Simulation summary

| formula | space group | system | measured | functional | remark | result |
|---|---|---|---|---|---|---|
| La3Co4Ga2 | C2/m | - | - | r2SCAN | - | shear modulus G 22.0 GPa; elastic modulus 60.1 GPa; Poisson's ratio ν 0.37; crystallographic density Dx 7.27 g/cc; K 71.8 GPa; elastic anisotropy index Aᵁ 2.8 |
| gallium monoxide (GaO) | Imm2 | - | - | SG4 | - | min. optical phonon freq. at Γ (imag. as negative) 136.1 cm⁻¹ |
| FeSi-type chromium monosilicide | - | - | density 5.38 g/cm³ (B20) | PBEsol | - | crystallographic density Dx 5.65 g/cc; signed distance to the hull of all other phases (positive above) 81 meV/atom; DOS at the Fermi level 1.07 per eV per atom |
| 1L-SnS2/1L-In2Se3-oct | - | - | - | r²SCAN+rVV10 with HSE06 band edges | - | conduction band offset (SnS2 relative to In2Se3-oct) 0.465 eV |
| YSe3 | C2 | - | - | r²SCAN+rVV10 | - | formation energy -1.3 eV per atom |
| Ti2SnN | R-3m | - | - | HISS | - | calculated energy band gap 0.0 eV |
| NZP-type BaZr4(PO4)6 | - | electrons | - | HSE06+SOC | The electrons are so heavy that they may hop rather than move in bands, which the calculation assumes | maximum power factor per unit relaxation time (PF/τ) at 300 K 5.2 ×10¹⁰ W/(m K² s); maximum power factor per unit relaxation time (PF/τ) at 600 K 5.0 ×10¹⁰ W/(m K² s); maximum power factor per unit relaxation time (PF/τ) at 900 K 4.9 ×10¹⁰ W/(m K² s) |
| Rh5Co | P4/mmm | -1% uniaxial strain along [001] | - | PBEsol | - | a 2.668 Å; lattice parameter c 10.95 Å; crystallographic density Dx 12.21 g/cc; mean nearest-neighbour (NN) spacing 2.604 Å; shortest Co–neighbor distance in the first coordination shell 2.546 Å; first-shell Co bond distance (max.) 2.668 Å |
| Mg2NiH4 | C2/c | - | - | r2SCAN | - | calculated change in the smallest direct energy gap per unit volumetric strain -0.29 eV; K 57.3 GPa |
| CsYbBr3 | Pm-3m | holes | - | r²SCAN+SOC | The undoped crystal's own electrons and holes change the coefficient by 10 μV/K or more up to 10¹⁸ per cm³ at 300 K, up to 10²⁰ at 600 K and up to 10²¹ at 900 K, and the second set's often at heavier doping and lower temperature too. Those values, of which some even have their sign reversed, hang on the gap, and on giving electrons and holes the same relaxation time. r2SCAN usually makes a gap too narrow. HSE06 gives these bands a gap of 2.36 eV; The holes are so heavy that they may hop rather than move in bands, which the calculation assumes | maximum power factor per unit relaxation time (PF/τ) at 300 K 4.9 ×10¹⁰ W/(m K² s); maximum power factor per unit relaxation time (PF/τ) at 600 K 2.7 ×10¹⁰ W/(m K² s) |
| Pa-3 RuTe2 (100) with a Fm-3m Au (100) overlayer | - | - | - | r²SCAN+rVV10 | - | closest atomic contact across the interface 2.65 Å; interface dipole barrier 0.582 eV |
| AgSi2As3 | Cmc21 | - | - | HSE06+D3 | - | calculated energy band gap 1.4 eV |
| La2Rh | P-3m1 | - | - | r2SCAN | - | volume 34 Å³ per atom |
| Sr3Al2As4 | C2/c | - | - | r²SCAN+SOC | - | carrier concentration n = p in the undoped material at 900 K 7.6e+15 cm^-3 |
| BaLaBi2S6(011) surface | P21/c | top layer S, then S and Bi, from the bulk band edges | - | HSE06 | - | surface electron affinity 3.4 eV |
| Ca5SnTe6 | C2/m | - | - | r²SCAN+rVV10 | - | elastic constant C46 12.0 GPa |
| La2YZnTe5 | Cmc21 | - | - | r²SCAN+rVV10 | - | volume 31 Å³ per atom |
| ScZrBi | I4/mmm | - | - | MACE-MPA-0 (machine-learned potential) | - | K0 73 GPa |
| 1L-Bi2Te3/1L-MgAl2Se4 | - | - | - | HSE06 with r²SCAN's spin-orbit shift | - | calculated band gap Eg of MgAl2Se4 2.10 eV |
| Ba7Cl2F12 | P-6 | electrons | - | r²SCAN+SOC | - | thermopower at 900 K for a doping level of 1e+18 cm⁻³ -583 uV/K; thermopower at 900 K for a doping level of 1e+19 cm⁻³ -385 uV/K; thermopower at 900 K for a doping level of 1e+20 cm⁻³ -195 uV/K; thermopower at 900 K for a doping level of 1e+21 cm⁻³ -44 uV/K |
| Ag3PaO4 | C2/m | - | - | HSE06 | - | calculated lowest direct bandgap 1.89 eV |
| Hf5Ru4In | P4/mmm | - | - | r2SCAN | - | reflection dip wavelength λ_dip 430 nm; reflectance R(λ_dip) 46 % |
| CsTi3Bi3(011) surface | Immm | - | - | r2SCAN | - | electron work function 3.8 eV |
| PtPd2In3 | P4/mmm | - | - | PBEsol | - | in-plane ρ0 × λ (⊥ c) 9.220 10⁻¹⁶ Ω m²; ρλ product along [001] 10.93 10⁻¹⁶ Ω m²; VRH Poisson's ratio 0.404; longitudinal wave speed cL in a polycrystal 3.906 km s⁻¹; polycrystalline transverse sound velocity 1.567 km s⁻¹; ΘD (elastic) 204.6 K |